First-principles data

HSE06 predicts that a F vacancy (VF) in BaPbF₆ (barium hexafluoroplumbate) [R3̄] has a (+/0) donor level above the valence band of 3.92 eV, a (+/0) donor level below the conduction band of 1.45 eV, a (0/−) acceptor level above the valence band of 3.96 eV and a (0/−) acceptor level below the conduction band of 1.41 eV.

r2SCAN gives rock-salt InP [Fm-3m] a dNN(In–P) of 2.75 Å.

HISS predicts that B₃P₂N [P3m1] has a min. optical phonon freq. at Γ (imag. as negative) of 148.6 1/cm.

PBEsol gives CaSrO₂ [R3̄m] (under biaxial strain of -1% in the (0001) plane) an atomic volume of 15.0 Å³/atom.

HSE06 gives RuGe [P6/mmm] (at the lattice parameters of FeGe) (remark: without LO-TO splitting) a maximum zone-center phonon frequency (no LO-TO splitting) of 374 1/cm.

r²SCAN+DMFT at 600 K predicts that VMgO₃ [Imma] (double counting: following, bands: r2scan, kelvin: 600) has a percentage of magnetic-ion-derived states at the poorer edge of the DMFT gap Eg, reported as 0 if Eg is zero or set by a wide band of 78 %.

r²SCAN+rVV10 with HSE06 band edges predicts that a F dopant on an O site (FO) in C₉H₈O₄S [P1̄] (Wyckoff 2i, x = 0.24, y = 0.61, z = 0.89, at equilibrium with the decomposition phases) has a defect formation energy ΔHD,q (q = 0, EF = EV) of 2.60 eV, a defect formation energy ΔHD,q (q = -1, EF = EV) of 3.85 eV and a defect formation energy ΔHD,q (q = -2, EF = EV) of 7.63 eV.

r2SCAN gives Zn₆Ni₆Ca [Immm] a L* (CIELAB colour) of 81, a redness (a*) of 1, a CIELAB b* of 9 and a colour coordinate C* (CIELAB) of 9.

r2SCAN predicts that Pt₄CaP₂ [P4₂/mnm] has a volume-normalized absorption cross section of a small nanosphere in water (400–700 nm) of 20 μm²/μm³ and a volume-normalized absorption cross section of a small nanosphere in water (700–1350 nm) of 5.4 μm²/μm³.

vdW-DF2 predicts that a Zr dopant on a Nb site (ZrNb) in Al₂Co₄NbTi [P4̄m2] (on 1 of 4 sublattice sites) has an average DOS within approximately ±0.4 eV of the Fermi level of 0.830 states/eV per atom.

HSE06 predicts that an interstitial Cu atom (Cuᵢ) in magnesite (magnesium carbonate) has a (2+/+) double donor level above the valence band of 1.12 eV, a (2+/+) double donor level below the conduction band of 6.05 eV, a (+/0) donor level above the valence band of 5.49 eV, a (+/0) donor level below the conduction band of 1.67 eV, a (0/−) acceptor level above the valence band of 5.84 eV and a (0/−) acceptor level below the conduction band of 1.33 eV.

r2SCAN gives Fe₂BaC₂ [I4/mmm] a zz component of the C electric-field-gradient tensor in its principal axis system of 1.57 ×10²¹ V/m² and an asymmetry parameter η of the C EFG tensor of 0.00.

r2SCAN gives Zn₂AuIr [Cmmm] a N_5d(EF) of Ir in states/(eV·Ir atom) of 0.36, a N_5d(EF) of Au in states/(eV·Au atom) of 0.033 and a N_3d(EF) of Zn in states/(eV·Zn atom) of 0.010.

LDA predicts that Y4CoIrPd [P2/m] (remark: doubtful: it includes the strain energy of another functional's geometry) has an E_form of -0.54 eV/atom.

HSE06 gives AlWO₄ [C2/m] (under biaxial strain of +2% in the (100) plane) a theoretical electronic band gap of 2.27 eV.

PBEsol gives GeHf₃O₈ [P2/m] (remark: without LO-TO splitting) a maximum zone-center phonon frequency (no LO-TO splitting) of 799 1/cm.

HSE06 gives Zn₂Cd₂Te₃Se [C2] (temperature: 300) a HSE06 lattice thermal conductivity κ_lat in the c direction at 300 K from the phonon Boltzmann equation of 5.50 W/(m K).

r2SCAN predicts that Sn₂ZnBa₂ [C2/m] has an optical dielectric constant (real part, 633 nm) of 10 and an imaginary part of the dielectric function at 633 nm of 25.

r²SCAN with spin–orbit coupling predicts that p-type carriers in RbBrF₆ (rubidium hexafluorobromate(V)) [R3̄m] (remark: The holes are so heavy that they may hop rather than move in bands, which the calculation assumes) has a 600 K Seebeck coefficient when doped to 1e+18 carriers per cubic centimeter of 822 uV/K, a 600 K Seebeck coefficient when doped to 1e+19 carriers per cubic centimeter of 623 uV/K, a 600 K Seebeck coefficient when doped to 1e+20 carriers per cubic centimeter of 425 uV/K and a 600 K Seebeck coefficient when doped to 1e+21 carriers per cubic centimeter of 226 uV/K.

r²SCAN+rVV10 gives CdMg₂K₃Cl₉ [P3̄m1] a zz component of the Mg electric-field-gradient tensor in its principal axis system of 0.026 ×10²¹ V/m², an asymmetry parameter η of the Mg EFG tensor of 0.00, a Mg quadrupolar coupling magnitude of 0.125 MHz, a frequency of the uppermost Mg NQR line of 0.038 MHz, a zz component of the Cd electric-field-gradient tensor in its principal axis system of -0.41 ×10²¹ V/m² and an asymmetry parameter η of the Cd EFG tensor of 0.00.

r²SCAN+rVV10 predicts that K₂GeOS₂ [C2/m] has a distance to the convex hull of 18 meV atom⁻¹, a cohesive energy of the solid of 3.90 eV/atom and a calculated density of 2.58 g/cm3.

r2SCAN predicts that Al₃Au₃Mn₂ [P6₃/mcm] has an atomic volume of 17.2 Å³/atom.

r²SCAN+rVV10 gives Fm-3m Mg2Si(110) on P212121 GeF2(011) a W_sep of 1.04 J/m^2, a minimum distance across the interface d_min of 1.85 Å and an interface dipole Δ of -0.749 eV.

r2SCAN predicts that Fe₂Ca₂CP₂ [C2/m] has a Drude plasma frequency of 0.82 eV, a root-mean-square Fermi velocity of 1.47 ×10⁵ m/s, a ρ0λ product of 124 ×10⁻¹⁶ Ω m², a plasma frequency along the direction where it is lowest of 0.46 eV, a largest principal value of ωp of 1.03 eV and a resistivity scaling figure of merit ρλ for the best axis of 84.5 ×10⁻¹⁶ Ω m².